DFT results

DFT-r2SCAN gives MgTi2V [P4/mmm, no. 123] an E above hull of 79 meV/atom, an atomisation energy per atom of 3.86 eV per atom, a D(EF) of 0.63 per eV per atom, an unrenormalized Sommerfeld coefficient γ0 of 5.96 mJ/(mol K²) and a density ρ of 3.99 g cm⁻³. DFT-r2SCAN predicts that NiRh5Ga4 [P4/mmm] has an E above hull of 38 meV/atom, an atomisation energy per atom of 4.91 eV per atom, a D(EF) of 0.37 per eV per atom, an unrenormalized Sommerfeld coefficient γ0 of 8.8 mJ/(mol K²) and a density ρ of 10.63 g cm⁻³. DFT-r2SCAN gives ZrIr3Si2 [C2/m, no. 12] an E above hull of 70 meV/atom, an atomisation energy per atom of 6.98 eV per atom, a D(EF) of 0.45 per eV per atom, an unrenormalized Sommerfeld coefficient γ0 of 6.42 mJ/(mol K²), a density ρ of 13.01 g cm⁻³ and a spin-orbit-corrected formation energy per atom of -0.894 eV per atom. DFT-r2SCAN predicts that Sc2Mg2Zr [I4/mmm] has an E above hull of 2 meV/atom, an atomisation energy per atom of 3.48 eV per atom, a D(EF) of 0.77 per eV per atom, an unrenormalized Sommerfeld coefficient γ0 of 9.05 mJ/(mol K²) and a density ρ of 3.25 g cm⁻³. DFT-r2SCAN gives HfNb8 [C2/m, no. 12] an E above hull of 20 meV/atom, an atomisation energy per atom of 6.40 eV per atom, a D(EF) of 1.36 per eV per atom, an unrenormalized Sommerfeld coefficient γ0 of 28.89 mJ/(mol K²), a density ρ of 9.22 g cm⁻³ and a spin-orbit-corrected formation energy per atom of 0.018 eV per atom. DFT-r2SCAN gives Sc2Ru5GeB2 [P4/mbm, no. 127] an E above hull of 0.0 meV/atom, an atomisation energy per atom of 6.22 eV per atom, a D(EF) of 0.75 per eV per atom, an unrenormalized Sommerfeld coefficient γ0 of 17.7 mJ/(mol K²) and a density ρ of 8.79 g cm⁻³. DFT-r2SCAN gives cubic Laves phase LuAl2 [Fd-3m] an E above hull of 0.0 meV/atom, an atomisation energy per atom of 4.38 eV per atom, a D(EF) of 0.56 per eV per atom, an unrenormalized Sommerfeld coefficient γ0 of 3.99 mJ/(mol K²) and a density ρ of 6.65 g cm⁻³. Measurements on it find a Sommerfeld coefficient of 5.61 mJ/(mol K²) and a density of 6.552 g/cm³ (X-ray density). DFT-r2SCAN predicts that CrU2S6 [P2_1/c, no. 14] has an E above hull of 37 meV/atom, an atomisation energy per atom of 5.06 eV per atom, a D(EF) of 0.39 per eV per atom, an unrenormalized Sommerfeld coefficient γ0 of 8.37 mJ/(mol K²), a density ρ of 6.53 g cm⁻³ and a spin-orbit-corrected formation energy per atom of -1.495 eV per atom.